r2SCAN meta-GGA predicts that trigonal K2SnS6O21 (P-3, no. 147) has a mean atomic volume of 15.2 Å³/atom.
r2SCAN meta-GGA predicts that monoclinic La2AlP3 (C2/c, no. 15) has a K/G of 1.94, a vl of 5.16 km/s, a transverse sound velocity of 2.85 km/s, an average sound velocity of 3.18 km/s, a TD of 326 K and a minimum lattice thermal conductivity of 0.72 W/m-K.
r2SCAN meta-GGA predicts that triclinic Mn4GaAl (P-1, no. 2) has a C44 of 68.7 GPa, a C55 of 33.7 GPa, a C66 of 91.5 GPa, a C14 of 6.2 GPa, a C15 of -25.0 GPa and a C16 of -2.1 GPa.
r²SCAN with the coupling to phonons gives TiGeSi (Cmcm) (spin-orbit: if heavy) a γ (r2SCAN, with SOC correction if any) of 2.38 mJ/(mol K²).
r2SCAN meta-GGA predicts that GdTa3O9 (P21/m) has an energy above the convex hull of 0.0 meV atom⁻¹, a cohesive energy per atom of 7.41 eV atom⁻¹, a density ρ of 8.58 g/cm^3 and a SOC-corrected formation energy of -3.290 eV atom⁻¹.
r²SCAN+U predicts that monoclinic SrCaMnTiO6 (P21, no. 4) has a C46 of 3.9 GPa.
r2SCAN meta-GGA predicts that monoclinic CsLiF2 (C2/c, no. 15) has a 1D u_rms(Cs) at 0 K of 0.048 Å, a 1D u_rms(Li) at 0 K of 0.081 Å and a 1D u_rms(F) at 0 K of 0.076 Å.
r2SCAN meta-GGA gives orthorhombic PtSbSe (Pmn21, no. 31) a shear modulus μ of 31.5 GPa, a Young's modulus of elasticity of 86.1 GPa, a negative ratio of transverse to axial strain of 0.37, a density ρ of 9.69 g/cm^3, a hydrostatic bulk modulus of 107 GPa and an A^U of 0.30.